With r2SCAN, we obtain for Ti4Nb3Al (P4/mmm) an unscreened Drude ħω_p of 3.32 eV, a minimum unscreened ħω_p over polarizations of 3.26 eV, a lowest plasmon frequency of 18.39 eV, a −ε′/ε″ (633 nm) of 0.41, a solar absorptance at zero transmittance of 34 % and a T_vis of a 10 nm film of 24 %. Calculations on Y2Au2Pb (P42/mnm) with r2SCAN yield an unscreened Drude ħω_p of 3.09 eV, a minimum unscreened ħω_p over polarizations of 2.70 eV, a lowest plasmon frequency of 12.72 eV, a −ε′/ε″ (633 nm) of 0.27, a solar absorptance at zero transmittance of 35 % and a T_vis of a 10 nm film of 21 %. Calculations on Ba3La3MgTe8 (R-3m) with r2SCAN+rVV10 yield an unscreened Drude ħω_p of 1.93 eV, a lowest plasmon frequency of 0.75 eV, an optical transparency window width ΔE above the plasmon of 1.54 eV, a solar absorptance at zero transmittance of 78 %, a T_vis of a 10 nm film of 79 % and a hyperbolic bandwidth of 0.00 eV. With r2SCAN+rVV10, we obtain for BaIn2Bi (Cmcm) an unscreened Drude ħω_p of 4.57 eV, a minimum unscreened ħω_p over polarizations of 3.50 eV, a lowest plasmon frequency of 10.24 eV, a solar absorptance at zero transmittance of 44 %, a T_vis of a 10 nm film of 26 % and a hyperbolic bandwidth of 0.00 eV. With r2SCAN, we obtain for Li4Pt (I4/m) an unscreened Drude ħω_p of 4.92 eV, a minimum unscreened ħω_p over polarizations of 4.63 eV, a lowest plasmon frequency of 7.47 eV, a −ε′/ε″ (633 nm) of 1.5, a solar absorptance at zero transmittance of 31 % and a T_vis of a 10 nm film of 48 %. Calculations on Mn2Co4GaGe (R-3m) with r2SCAN yield an unscreened Drude ħω_p of 3.80 eV, a lowest plasmon frequency of 17.03 eV, a solar absorptance at zero transmittance of 49 %, a T_vis of a 10 nm film of 23 %, a hyperbolic bandwidth of 0.00 eV and an average imaginary part of the interband relative permittivity (800–2500 nm) of 20. With r2SCAN, we obtain for ScCo2RuB (P4/mmm) an unscreened Drude ħω_p of 2.68 eV, a minimum unscreened ħω_p over polarizations of 2.56 eV, a lowest plasmon frequency of 14.83 eV, a solar absorptance at zero transmittance of 46 %, a T_vis of a 10 nm film of 17 % and a hyperbolic bandwidth of 0.00 eV. Calculations on Ba2Sn3Bi4 (P-1) with r2SCAN+rVV10 yield an unscreened Drude ħω_p of 3.44 eV, a minimum unscreened ħω_p over polarizations of 2.51 eV, a lowest plasmon frequency of 11.27 eV, a solar absorptance at zero transmittance of 44 %, a T_vis of a 10 nm film of 28 % and a hyperbolic bandwidth of 0.00 eV. With r2SCAN, we obtain for Sc4AuInC2 (P-6m2) an unscreened Drude ħω_p of 3.34 eV, a minimum unscreened ħω_p over polarizations of 0.94 eV, a lowest plasmon frequency of 12.68 eV, a solar absorptance at zero transmittance of 50 %, a T_vis of a 10 nm film of 26 % and a hyperbolic bandwidth of 0.00 eV. With r2SCAN, we obtain for Li4Ir2GaSi (P-4m2) an unscreened Drude ħω_p of 6.47 eV, a minimum unscreened ħω_p over polarizations of 6.24 eV, a lowest plasmon frequency of 17.76 eV, a −ε′/ε″ (633 nm) of 0.65, a solar absorptance at zero transmittance of 29 % and a T_vis of a 10 nm film of 30 %. With r2SCAN, we obtain for Hf6ZnAs2 (P-62m) an unscreened Drude ħω_p of 2.94 eV, a minimum unscreened ħω_p over polarizations of 1.95 eV, a lowest plasmon frequency of 18.53 eV, a solar absorptance at zero transmittance of 47 %, a T_vis of a 10 nm film of 21 % and a hyperbolic bandwidth of 0.00 eV. Calculations on IrZnGe2 (Cmcm) with r2SCAN yield an unscreened Drude ħω_p of 4.36 eV, a minimum unscreened ħω_p over polarizations of 3.30 eV, a lowest plasmon frequency of 18.76 eV, a solar absorptance at zero transmittance of 48 %, a T_vis of a 10 nm film of 22 % and a hyperbolic bandwidth of 0.00 eV.